Sr2Hf2SiCl5 (space group Immm, no. 71) was studied in PET-OMAD-S (machine-learned potential), where its unit cell volume (Z = 2) equals 471.7 Å³.

Sc2InN3 (space group P-3m1, no. 164) was studied in DFT (PBEsol), where its cell volume V (Z = 1) equals 69.92 Å³.

LuFeC2 (space group P4/nmm) was studied in PET-OMat-S (machine-learned potential), where its cell volume (Z = 2) equals 87.08 Å³.

NbSiC2 (space group P63mc, no. 186) was studied in PET-OMat-S (machine-learned potential), where its conventional cell volume (8 atoms) equals 99.70 Å³ and its volume per atom equals 12.46 Å³.

Within r2SCAN meta-GGA, Ag4CuIn5 (space group P3m1, no. 156) is found to have a cell volume V of 202.9 Å³ and a number of atoms in the cell of 10.

Within DFT (PBEsol), monoclinic V6C5 (space group C2/m) is found to have a unit cell volume (22 atoms) of 208.8 Å³.

MnPtAs (space group P4/nmm, no. 129) was studied in r2SCAN meta-GGA, where its unit cell volume equals 99.18 Å³ and its number of atoms in the cell equals 6.

zincblende ZnS was studied in rVV10, where its conventional cell volume equals 162.6 Å³ and its number of formula units Z equals 4.

1T-TiSe2 (space group P-3m1, no. 164) was studied in rev-vdW-DF2, where its unit cell volume equals 64.63 Å³, its number of atoms in the cell equals 3 and its volume per atom equals 21.54 Å³.

Within MACE-MPA-0 (machine-learned potential), Ni8N (space group Fm-3m, no. 225) is found to have a unit-cell volume (36 atoms) of 373.0 Å³.

Hg2SeTe (space group R3m, no. 160) was studied in Stillinger-Weber (force field), where its cell volume V (hexagonal axes) equals 1480 Å³ and its number of formula units Z equals 12.

BiGa3Se6 (space group Pm, no. 6) was studied in HSE06+D3(BJ), where its unit-cell volume equals 243.9 Å³ and its number of atoms in the cell equals 10.